First-principles data

C6H16Cl2N2 (No. 14) by r2SCAN+rVV10 → E_above_hull 62 meV per atom, cohesive energy E_c 4.05 eV per atom, mass density 1.31 g/cc
C13H12N4O7 (No. 2) by r2SCAN+rVV10 → E_above_hull 355 meV per atom, cohesive energy E_c 4.93 eV per atom, mass density 1.64 g/cc
Na3AlB2O6 (No. 164) by r²SCAN → E_above_hull 52 meV per atom, cohesive energy E_c 5.53 eV per atom, mass density 2.80 g/cc
alpha-FeNaO2 by r2SCAN+U → E_above_hull 0.0 meV per atom, mass density 4.33 g/cc; vs expt.: FeNaO2 (phase not stated): density = 4.05 g/cm³